According to DFT-r2SCAN, the amorphous-SiO2/mostly crystalline HfO2 interface with an oxide layer of Ag and Mg in a 75:25 ratio (remark: a learned potential made the glass) has a threshold shift of -0.831 V, an added thickness of 1.841 Å and an energy per cation from its crystalline oxide of 0.087 eV.